DFT results

At the r2SCAN+rVV10 shifted to the HSE06 gap level, TlPbPO4 in P21/m shows a refractive index at long wavelengths of 1.93, an electronic permittivity of 3.72, a refractive index at 589 nm of 1.98, a birefringence at long wavelengths of 0.027, a birefringence at 589 nm of 0.032 and a Abbe number of 27.
At the r2SCAN+rVV10 shifted to the HSE06 gap level, NaAg2InBr6 in R3 shows a refractive index at long wavelengths of 2.01, an electronic permittivity of 4.03, a refractive index at 589 nm of 2.08, a birefringence at long wavelengths of 0.008, a birefringence at 589 nm of 0.007 and an onset of direct absorption at 1 per μm of 3.09 eV.
According to r2SCAN shifted to the HSE06 gap, LaY7O12 in C2/c has a refractive index at long wavelengths of 1.90, an electronic permittivity of 3.61, a refractive index at 589 nm of 1.93, a birefringence at long wavelengths of 0.001, a birefringence at 589 nm of 0.001 and a Abbe number of 43.
According to r2SCAN shifted to the HSE06 gap, K2MgPt2O6 in C2/m has a refractive index at long wavelengths of 2.08, an electronic permittivity of 4.34, a refractive index at 589 nm of 2.15, a birefringence at long wavelengths of 0.248, a birefringence at 589 nm of 0.287 and a Abbe number of 21.